{"compound": "BaMgGe2", "space_group": "Pnma", "method": "r2SCAN", "Re(ε) at 633 nm": 12, "imaginary part of the dielectric constant at a wavelength of 633 nm": 12}
{"compound": "Mg-Ir-Sn compound MgIr2Sn", "space_group": "P4/mmm", "method": "r2SCAN", "Re(ε) at 633 nm": 0.49, "imaginary part of the dielectric constant at a wavelength of 633 nm": 13}
{"compound": "zinc gallium antimonide ZnGaSb2", "space_group": "I-42d", "method": "r2SCAN+rVV10", "Re(ε) at 633 nm": 2.0, "imaginary part of the dielectric constant at a wavelength of 633 nm": 2.3}
{"compound": "Sr2Ga5Ge3", "space_group": "P-4m2", "method": "r2SCAN", "Re(ε) at 633 nm": 1.9, "imaginary part of the dielectric constant at a wavelength of 633 nm": 23}
{"compound": "Ca-Lu-Ni-Al compound CaLuNi2Al4", "space_group": "Amm2", "method": "r2SCAN", "Re(ε) at 633 nm": -0.34, "imaginary part of the dielectric constant at a wavelength of 633 nm": 17}
{"compound": "copper palladium iridium sulfide CuPdIrS4", "space_group": "Imma", "method": "r2SCAN", "Re(ε) at 633 nm": 5.6, "imaginary part of the dielectric constant at a wavelength of 633 nm": 11}
{"compound": "Y8GeAs4S3", "space_group": "R-3m", "method": "r2SCAN", "Re(ε) at 633 nm": 5.3, "imaginary part of the dielectric constant at a wavelength of 633 nm": 6.3}
{"compound": "Ni-Pt-Zn compound NiPtZn3", "space_group": "C2/c", "method": "r2SCAN", "Re(ε) at 633 nm": -5.1, "imaginary part of the dielectric constant at a wavelength of 633 nm": 17}
{"compound": "potassium gallium tin telluride KGaSnTe3", "space_group": "Cmcm", "method": "r2SCAN+rVV10", "Re(ε) at 633 nm": 14, "imaginary part of the dielectric constant at a wavelength of 633 nm": 5.5}
{"compound": "Ba-La-Rh compound BaLa2Rh9", "space_group": "R-3m", "method": "r2SCAN", "Re(ε) at 633 nm": -10, "imaginary part of the dielectric constant at a wavelength of 633 nm": 28}
{"compound": "Pd-Pt-Zn-Ga compound PdPtZnGa", "space_group": "F-43m", "method": "r2SCAN", "Re(ε) at 633 nm": -7.6, "imaginary part of the dielectric constant at a wavelength of 633 nm": 5.4}
{"compound": "Ce-Pd-Zn compound CePd2Zn3", "space_group": "P6/mmm", "method": "r2SCAN", "Re(ε) at 633 nm": -8.6, "imaginary part of the dielectric constant at a wavelength of 633 nm": 12}